DFT results

RbDy2CuSe4 (Cmcm, orthorhombic); derived from DFT (r2SCAN) (remark: 4f levels left out); starting DFT (r2SCAN) gap for G0W0: 1.11 eV